Computed values

| Crystal | Space group | Functional | Result |
|---|---|---|---|
| BeCuAs | R-3m | PET-OMAD-S (machine-learned potential) | unit-cell volume (hexagonal axes) 249.2 Å³; number of formula units Z 6; volume per atom 13.85 Å³ |
| InGaS3 | Cmc21 | r2SCAN+D3(BJ)+SOC | cell volume 445.1 Å³; number of formula units Z 4 |
| CaInAlTe4 | P4/nbm | r2SCANh+SOC | unit cell volume 472.4 Å³; number of atoms in the cell 14; volume per atom 33.74 Å³ |
| CsRbNa2TiO4 | Ima2 | r2SCAN+rVV10 | unit cell volume 648.0 Å³; number of atoms in the cell 36 |